Simulation summary

According to r²SCAN with HSE06 band edges, P on Si's site in SrGa2Si2O8 in P21/c (site 4e at 0.45 0.7 0.06, in the growth that favours it most) (remark: further charges may be stable) has a formation energy with Fermi level at valence band top (charge +1) of -3.44 eV, a formation energy with Fermi level at valence band top (charge 0) of 1.62 eV and a formation energy with Fermi level at valence band top (charge -1) of 7.70 eV.

According to r²SCAN+rVV10 with HSE06 band edges, N on Te's site in AuAlTe2 in P42/m (in the growth that favours it most) has a formation energy with Fermi level at valence band top (charge +1) of 2.82 eV, a formation energy with Fermi level at valence band top (charge 0) of 3.34 eV and a formation energy with Fermi level at valence band top (charge -1) of 4.05 eV.

At the r²SCAN with HSE06 band edges level, v_O in Lu₂ZrO₅ in #63 (site 8f at 0 0.05 0.62, in the growth that favours it most) shows a formation energy with Fermi level at valence band top (charge +2) of -5.81 eV, a formation energy with Fermi level at valence band top (charge +1) of -2.72 eV, a formation energy with Fermi level at valence band top (charge 0) of 1.39 eV, a formation energy with Fermi level at valence band top (charge -1) of 6.61 eV and a formation energy with Fermi level at valence band top (charge -2) of 12.49 eV.

According to r²SCAN+rVV10 with HSE06 band edges, Se vacancy in AgCu2NbSe4 in P-42m (in the growth that favours it most) (remark: further charges may be stable) has a formation energy with Fermi level at valence band top (charge +1) of 2.88 eV, a formation energy with Fermi level at valence band top (charge 0) of 3.19 eV, a formation energy with Fermi level at valence band top (charge -1) of 4.95 eV and a formation energy with Fermi level at valence band top (charge -2) of 7.36 eV.

According to r²SCAN+rVV10 with HSE06 band edges, Hᵢ in AsS₂ in #4 (in the growth that favours it most) (remark: further charges may be stable) has a formation energy with Fermi level at valence band top (charge +1) of 0.16 eV, a formation energy with Fermi level at valence band top (charge 0) of 1.53 eV and a formation energy with Fermi level at valence band top (charge -1) of 2.86 eV.

According to r²SCAN with HSE06 band edges, v_Na in KNaS in #62 (in the growth that favours it most) (remark: further charges may be stable) has a formation energy with Fermi level at valence band top (charge 0) of 0.93 eV and a formation energy with Fermi level at valence band top (charge -1) of 1.94 eV.

According to r²SCAN+rVV10 with HSE06 band edges, N_S in InAsS₃ in #36 (site 4a at 0 0.08 0.34, in the growth that favours it most) has a formation energy with Fermi level at valence band top (charge +1) of 3.44 eV, a formation energy with Fermi level at valence band top (charge 0) of 3.23 eV and a formation energy with Fermi level at valence band top (charge -1) of 3.25 eV.

According to r²SCAN with HSE06 band edges, Al_Sc in Ba₆Sc₂Al₄O₁₅ in #13 (in the growth that favours it most) (remark: further charges may be stable) has a formation energy with Fermi level at valence band top (charge -1) of 5.91 eV and a formation energy with Fermi level at valence band top (charge -2) of 10.92 eV.

At the r²SCAN with HSE06 band edges level, Al_Ti in PbTi₂O₆ in #12 (in equilibrium with the phases into which the crystal would decompose) shows a formation energy with Fermi level at valence band top (charge -1) of 2.07 eV.

According to r²SCAN+rVV10 with HSE06 band edges, Dy on Cd's site in CdS in P63mc (site 2b at 1/3 2/3 0.17, in the growth that favours it most) has a formation energy with Fermi level at valence band top (charge +1) of -0.79 eV and a formation energy with Fermi level at valence band top (charge 0) of 1.35 eV.

At the r²SCAN+rVV10 with HSE06 band edges level, interstitial H in Ge2P2S6 in Pc (in the growth that favours it most) shows a formation energy with Fermi level at valence band top (charge +1) of 0.17 eV and a formation energy with Fermi level at valence band top (charge -1) of 3.06 eV.

According to r²SCAN with HSE06 band edges, Rhᵢ in O3-NaRhO₂ in #166 (in the growth that favours it most) has a formation energy with Fermi level at valence band top (charge +2) of 4.22 eV, a formation energy with Fermi level at valence band top (charge +1) of 4.92 eV, a formation energy with Fermi level at valence band top (charge 0) of 6.77 eV and a formation energy with Fermi level at valence band top (charge -1) of 9.20 eV.